formula & symmetry & system & theory & remark & result \\
\hline
Pb1 Si3 & P$\bar{6}$m2 & - & PET-MAD-S 1.6 (machine-learned potential) & - & lowest optical phonon at the zone centre (negative if imaginary) 34.72 cm⁻¹ \\
SrMg2Ti2O7 & Imm2 & - & DFT-PBEsol & doubtful: two programs disagree under PBEsol & lowest optical phonon at the zone centre (negative if imaginary) -129.2 cm⁻¹ \\
Cd1 O6 Zn5 & P31m & - & DFT-r2SCAN & - & lowest optical phonon at the zone centre (negative if imaginary) 82.18 cm⁻¹; mean lattice thermal conductivity at 300 K 15.66 W/(m K); lattice thermal conductivity across the c axis at 300 K 15.07 W/(m K); lattice thermal conductivity along the c axis at 300 K 16.84 W/(m K); mean lattice thermal conductivity at 300 K with a single isotope of each element 16.63 W/(m K) \\
Ir2 Rh1 V1 & P4/mmm & - & PET-OMAD-S (machine-learned potential) & - & lowest optical phonon at the zone centre (negative if imaginary) 125.7 cm⁻¹ \\
C1 Mg1 Ni1 Rh2 & P4/mmm & - & HISS & - & lowest optical phonon at the zone centre (negative if imaginary) 131.3 cm⁻¹ \\
Ac1 Lu1 Na2 Te4 & P2/m & - & DFT-PBEsol & - & lowest optical phonon at the zone centre (negative if imaginary) 37.84 cm⁻¹; mean electronic relative permittivity 7.351; long-wavelength refractive index (mean over directions) 2.711 \\
Mn1 O3 Sr2 & Immm & in the unit cell of Sr$_2$CuO$_3$ & DFT-HSE06 & - & lowest optical phonon at the zone centre (negative if imaginary) 124.9 cm⁻¹ \\
As2 K1 Mg2 Na1 & P4mm & - & DFT-r2SCAN & - & lowest optical phonon at the zone centre (negative if imaginary) 84.37 cm⁻¹; mean electronic relative permittivity 6.357; long-wavelength refractive index (mean over directions) 2.521 \\
Hg1 Mg1 S5 Zn3 & R3m & - & DFT-PBEsol & - & lowest optical phonon at the zone centre (negative if imaginary) 28.45 cm⁻¹ \\
Cd1 Ge1 P1 Sb1 & I2$_1$2$_1$2$_1$ & - & DFT-r2SCAN & - & lowest optical phonon at the zone centre (negative if imaginary) 46.46 cm⁻¹ \\
Cd1 La1 Y1 & Cmcm & - & PET-MAD-S 1.6 (machine-learned potential) & - & lowest optical phonon at the zone centre (negative if imaginary) 45.44 cm⁻¹ \\
η-AuSn$_4$ & Ccce & +0.8% [100] uniaxial strain & DFT-PBEsol & - & lowest optical phonon at the zone centre (negative if imaginary) 30.47 cm⁻¹ \\
3R-MoSe$_2$ & - & +1.5% [1$\bar{1}$00] uniaxial strain & PET-MAD-S 1.6+D3(BJ) (machine-learned potential) & - & lowest optical phonon at the zone centre (negative if imaginary) 157.2 cm⁻¹ \\
Mo4 Ta1 Ti1 & Cmmm & - & PET-MAD-S 1.6 (machine-learned potential) & - & lowest optical phonon at the zone centre (negative if imaginary) 136.7 cm⁻¹ \\
Cd1 Zr2 & I4/mmm & - & HSEsol & - & lowest optical phonon at the zone centre (negative if imaginary) 101.0 cm⁻¹ \\
rhombohedral graphite (C) & - & -2% [11$\bar{2}$0] uniaxial strain & rVV10 & - & lowest optical phonon at the zone centre (negative if imaginary) 858.7 cm⁻¹ \\
Ba2 In2 O5 & C2/m & - & MACE-MPA-0 (machine-learned potential) & - & lowest optical phonon at the zone centre (negative if imaginary) 79.03 cm⁻¹ \\
Mg6 O8 Ti1 & Fm$\bar{3}$m & -0.75% [001] uniaxial strain & DFT (LDA) & - & lowest optical phonon at the zone centre (negative if imaginary) 197.2 cm⁻¹ \\
Cd2 Hg1 Mg2 Te5 & R3m & external pressure of 3 GPa & DFT-HSE06 & - & lowest optical phonon at the zone centre (negative if imaginary) 17.70 cm⁻¹ \\
Cs3 H1 O4 Se1 & P$\bar{4}$3m & in the unit cell of Cs$_3$SO$_4$H & DFT-HSE06 & - & lowest optical phonon at the zone centre (negative if imaginary) 12.02 cm⁻¹ \\
Au6 Ga1 Hf3 Zn2 & Immm & in the unit cell of Hf$_3$Rh$_6$Zn$_2$Ga & DFT-r2SCAN & - & lowest optical phonon at the zone centre (negative if imaginary) 15.11 cm⁻¹ \\
Ag4 Hf1 Y1 & Cmmm & - & DFT-PBEsol & - & lowest optical phonon at the zone centre (negative if imaginary) 25.68 cm⁻¹; electron-phonon coupling constant λ 0.145; electrons' mean free path at 300 K 15.21 nm \\
Cd2 O4 Ti1 & C2/m & - & DFT-PBEsol & - & lowest optical phonon at the zone centre (negative if imaginary) -117.8 cm⁻¹; mean electronic relative permittivity 6.424; long-wavelength refractive index (mean over directions) 2.534 \\
Cd1 S2 Se3 Zn4 & Imm2 & - & Stillinger-Weber (force field) & - & lowest optical phonon at the zone centre (negative if imaginary) 62.87 cm⁻¹ \\